Simulation summary

Within r²SCAN, monoclinic Ge5La5Pd2 (space group C2/m, monoclinic) is found to have a states at the Fermi level per eV per atom of its element (La 5d) of 0.41, a states at the Fermi level per eV per atom of its element (La 4f) of 0.076, a states at the Fermi level per eV per atom of its element (Pd 4d) of 0.24, a states at the Fermi level per eV per atom of its element (Ge 4s) of 0.052 and a states at the Fermi level per eV per atom of its element (Ge 4p) of 0.53.
Co2Si (space group Pbcm) was studied in r²SCAN, where its states at the Fermi level per eV per atom of its element (Co 3d) equals 0.52 and its states at the Fermi level per eV per atom of its element (Si 3p) equals 0.13.